* LiCa2YO4 (space group Fmm2): r²SCAN density 3.78 g/cm³, energy above competing phases 37 meV/atom, cohesive energy 5.81 eV/atom
* Pd5AgP (space group P4/mmm): r²SCAN density 10.42 g/cm³, energy above competing phases 0 meV/atom, cohesive energy 4.15 eV/atom, states at Fermi level 0.38 per eV per atom
* CaYS2 (space group R-3m): r²SCAN density 3.67 g/cm³, energy above competing phases 18 meV/atom, cohesive energy 5.37 eV/atom, states at Fermi level 0.33 per eV per atom
* LiAg4SbO4 (space group P2/c): r2SCAN+rVV10 density 8.11 g/cm³, energy above competing phases 22 meV/atom, cohesive energy 3.84 eV/atom, states at Fermi level 0.08 per eV per atom
* high-temperature trivanadium pentoxide (space group C2/c): r²SCAN density 4.78 g/cm³, energy above competing phases -5 meV/atom, cohesive energy 6.20 eV/atom, states at Fermi level 0.44 per eV per atom; vs expt.: V3O5 (P2/c): density = 4.73 g/cm³
* SmCu2Ge2 (space group I4/mmm): r²SCAN density 8.21 g/cm³, energy above competing phases -87 meV/atom, states at Fermi level 0.24 per eV per atom
* PbSiF6 (space group R-3m): r²SCAN density 6.01 g/cm³, energy above competing phases -54 meV/atom, cohesive energy 4.75 eV/atom
* Cs2CaP2O7 (space group Cm): r²SCAN density 3.99 g/cm³, cohesive energy 5.22 eV/atom
* Sc4Hf3Os5 (space group P4/mmm): r²SCAN density 12.50 g/cm³, energy above competing phases 19 meV/atom, cohesive energy 6.91 eV/atom, states at Fermi level 0.13 per eV per atom
* LiCa2Ga (space group Fm-3m): HSE06 density 2.45 g/cm³
* PtTcCl6 (space group C2/m): r2SCAN+rVV10 density 4.38 g/cm³, cohesive energy 3.40 eV/atom
* KCdP (space group P-6m2): r²SCAN density 3.58 g/cm³, energy above competing phases 18 meV/atom, cohesive energy 2.23 eV/atom
* CrRhPt2 (space group P4/mmm): r²SCAN density 15.79 g/cm³, cohesive energy 5.36 eV/atom, states at Fermi level 1.14 per eV per atom
* Tl2W6Te3S3 (space group P-62m): r²SCAN density 9.60 g/cm³, energy above competing phases 92 meV/atom, cohesive energy 5.14 eV/atom
* BaLuSnSe (space group Cmcm): r²SCAN density 6.93 g/cm³, cohesive energy 4.48 eV/atom, states at Fermi level 0.30 per eV per atom
* CaB2C2 (space group I4/mcm): r2SCAN+rVV10 density 2.72 g/cm³, cohesive energy 6.49 eV/atom
* NaLi2H3 (space group P-3m1): r²SCAN density 1.11 g/cm³, energy above competing phases 41 meV/atom, cohesive energy 2.24 eV/atom
* YPd2Sn (space group Fm-3m): PBE density 8.88 g/cm³, cohesive energy 4.56 eV/atom, states at Fermi level 0.50 per eV per atom
* pyrochlore iron(III) fluoride: r2SCAN+U density 2.69 g/cm³; vs expt.: FeF3 (D0_12, R-3c): density = 3.52 g/cm³
* cesium tetrachloromanganate(II) (space group I4/mmm): r2SCAN+U density 3.40 g/cm³, energy above competing phases -9 meV/atom
* Pb3Cr2(PO4)4 (space group P21/c): r2SCAN+U density 5.47 g/cm³, energy above competing phases -26 meV/atom
* LiYSn (space group F-43m): PBE density 4.14 g/cm³, cohesive energy 3.45 eV/atom
* Rb3Sn2I9 (space group P3m1): r2SCAN+rVV10 density 4.50 g/cm³, cohesive energy 2.60 eV/atom, states at Fermi level 0.024 per eV per atom
* LaPd2Ge2 (space group I4/mmm): r²SCAN density 8.42 g/cm³, states at Fermi level 0.51 per eV per atom
* Rh2CuH2 (space group I4/mmm): r²SCAN density 10.22 g/cm³, cohesive energy 3.84 eV/atom, states at Fermi level 0.674 per eV per atom
* EuRu4B4 (space group P42/nmc): PBE density 9.31 g/cm³, energy above competing phases 72 meV/atom, cohesive energy 6.33 eV/atom, states at Fermi level 1.13 per eV per atom
* Zr5Ir5Bi3Sb2 (space group Imm2): r2SCAN+D4 density 11.70 g/cm³, energy above competing phases 0 meV/atom
* Tl2Ra2O5 (space group Cc): PBE density 8.70 g/cm³, cohesive energy 3.97 eV/atom
* Hf9C8 (space group P-3m1): r²SCAN density 12.59 g/cm³, cohesive energy 7.97 eV/atom, states at Fermi level 0.34 per eV per atom
* La2MnCo3 (space group R-3m): PBE density 8.43 g/cm³, energy above competing phases 77 meV/atom, cohesive energy 4.57 eV/atom, states at Fermi level 1.05 per eV per atom
* MnPb4 (space group P-3m1): r²SCAN density 10.41 g/cm³, cohesive energy 2.78 eV/atom, states at Fermi level 0.494 per eV per atom
* chlorine nitrate (space group P21): vdW-DF3-opt2 density 1.99 g/cm³